We ran DFT (r2SCAN) on orthorhombic CaLaPt (Amm2, no. 38) and found that its shortest La–Pt distance is 2.95 angstrom and its shortest Ca–Pt distance is 3.03 angstrom.
We ran DFT (r2SCAN) on tetragonal ordered Nb2Ga0.5Al0.5 (P4/mcc, no. 124) and found that its minimum Al–Al interatomic distance is 2.60 angstrom, its minimum Ga–Ga interatomic distance is 2.60 angstrom and its shortest Nb–Ga distance is 2.70 angstrom.
When rhombohedral BiCuP2Se6 (R-3, no. 148) is calculated with r2SCAN+rVV10, the shortest P–Se distance is 2.18 angstrom, the shortest Cu–Se distance is 2.35 angstrom and the shortest Bi–Se distance is 2.90 angstrom.
When monoclinic Ag2Bi2Na3Rb (Pm, no. 6) is calculated with r2SCAN+rVV10, the shortest Ag–Bi distance is 2.79 angstrom, the shortest Na–Bi distance is 3.23 angstrom, the minimum Na–Na interatomic distance is 3.42 angstrom and the shortest Rb–Ag distance is 3.47 angstrom.
When orthorhombic MgN2Sr2 (Ibam, no. 72) is calculated with DFT (r2SCAN), the shortest Mg–N distance is 2.16 angstrom and the shortest Sr–N distance is 2.56 angstrom.
When YZrNbN3 (P21/m) is calculated with DFT (r2SCAN), the shortest Nb–N distance is 2.17 angstrom, the shortest Zr–N distance is 2.23 angstrom and the shortest Y–N distance is 2.36 angstrom.
When monoclinic MgTe3Zn2 (Cc, no. 9) is calculated with r2SCAN+rVV10, the shortest Zn–Te distance is 2.63 angstrom and the shortest Mg–Te distance is 2.76 angstrom.
We ran DFT (r2SCAN) on rhombohedral Au2Mg2YZn2 (R-3m, no. 166) and found that its shortest Au–Zn distance is 2.60 angstrom, its shortest Mg–Au distance is 2.81 angstrom and its shortest Y–Zn distance is 3.13 angstrom.
We ran DFT (r2SCAN) on monoclinic Ba2N4NaRe (P21/m, no. 11) and found that its shortest Re–N distance is 1.81 angstrom, its shortest Na–N distance is 2.34 angstrom and its shortest Ba–N distance is 2.73 angstrom.
We ran r2SCAN+rVV10 on cubic Au3Te4Zr (P-43m, no. 215) and found that its shortest Au–Te distance is 2.73 angstrom and its shortest Zr–Te distance is 2.85 angstrom.
When orthorhombic CsF6MgNp (Imma, no. 74) is calculated with DFT (r2SCAN), the shortest Mg–F distance is 1.99 angstrom, the shortest Np–F distance is 2.34 angstrom and the shortest Cs–F distance is 3.01 angstrom.
When orthorhombic GaNi5Pt6 (Cmmm, no. 65) is calculated with DFT (r2SCAN), the shortest Ni–Pt distance is 2.61 angstrom and the shortest Pt–Ga distance is 2.64 angstrom.
When CsPbPO4 (Pnma) is calculated with DFT (r2SCAN), the shortest P–O distance is 1.53 angstrom, the shortest Pb–O distance is 2.34 angstrom and the shortest Cs–O distance is 2.98 angstrom.
We ran DFT (r2SCAN) on tetragonal In5IrNa (P4/mmm, no. 123) and found that its shortest Ir–In distance is 2.77 angstrom, its minimum In–In interatomic distance is 3.00 angstrom and its shortest Na–In distance is 3.22 angstrom.
When tetragonal YZn2Zr (P4/mmm, no. 123) is calculated with DFT (r2SCAN), the shortest Y–Zn distance is 2.98 angstrom and the shortest Zr–Zn distance is 2.98 angstrom.
We ran DFT (r2SCAN) on triclinic AuCuSn3 (P-1, no. 2) and found that its minimum Cu–Cu interatomic distance is 2.59 angstrom, its shortest Cu–Sn distance is 2.72 angstrom and its shortest Au–Sn distance is 2.84 angstrom.
When orthorhombic As5Ba4Pd5 (Cmcm, no. 63) is calculated with DFT (r2SCAN), the shortest Pd–As distance is 2.50 angstrom and the shortest Ba–Pd distance is 3.38 angstrom.
We ran r2SCAN+rVV10 on monoclinic AuK2Se6U2 (C2/m, no. 12) and found that its shortest Au–Se distance is 2.52 angstrom, its shortest U–Se distance is 2.72 angstrom and its shortest K–Se distance is 3.22 angstrom.
When monoclinic As7Mg2Mn12 (Pm, no. 6) is calculated with DFT (r2SCAN), the shortest Mn–As distance is 2.44 angstrom and the shortest Mg–As distance is 2.91 angstrom.
We ran DFT (r2SCAN) on orthorhombic Co3CuY3 (Cmcm, no. 63) and found that its minimum Co–Co interatomic distance is 2.30 angstrom, its shortest Co–Cu distance is 2.49 angstrom and its shortest Y–Co distance is 2.81 angstrom.
When monoclinic Li4MgO6Po (C2, no. 5) is calculated with DFT (r2SCAN), the shortest Po–O distance is 2.03 angstrom, the shortest Mg–O distance is 2.08 angstrom and the shortest Li–O distance is 2.11 angstrom.
When C22H20Mn2N4O12P2 (P-1) is calculated with r2SCAN+rVV10, the shortest H–O distance is 0.99 angstrom, the shortest H–C distance is 1.08 angstrom, the shortest C–O distance is 1.24 angstrom, the shortest N–C distance is 1.34 angstrom, the shortest P–O distance is 1.50 angstrom and the shortest Mn–O distance is 2.07 angstrom.
When SrSn2As2 (R-3m) is calculated with r2SCAN+rVV10, the shortest Sn–As distance is 2.79 angstrom and the shortest Sr–As distance is 3.14 angstrom.
We ran DFT (r2SCAN) on tetragonal Au4Pd4Ti (I4/mmm, no. 139) and found that its shortest Ti–Pd distance is 2.73 angstrom and its shortest Pd–Au distance is 2.78 angstrom.